| Crystal | Symmetry | Method | Result |
|---|---|---|---|
| AuIn3Pd2 | #123 | HSEsol+SOC | cell volume V (Z = 1) 105.3 Å³ |
| Co2GeSi | P21 | CHGNet 0.3.0+D3(BJ) (machine-learned potential) | unit cell volume 89.76 Å³; number of formula units Z 2 |
| SnTe3 | #129 | r²SCAN | unit-cell volume (Z = 2) 257.8 Å³ |
| Cu3Zn | #139 | PET-OMAD-S (machine-learned potential) | unit cell volume (Z = 2) 94.16 Å³ |
| C12H10O2PbS2 | P21/c | r²SCAN+rVV10 | unit cell volume 573.5 Å³; number of atoms in the cell 54 |
| AuGe2SbTe5 | #156 | rev-vdW-DF2 | unit cell volume (Z = 1) 248.6 Å³ |
| Co3NiSi8 | #12 | PET-OMat-S (machine-learned potential) | volume of the conventional unit cell 308.4 Å³; number of formula units Z 2 |
| Hf2RhTi3 | #166 | GGA-PBEsol | unit cell volume (hexagonal axes, Z = 3) 312.4 Å³ |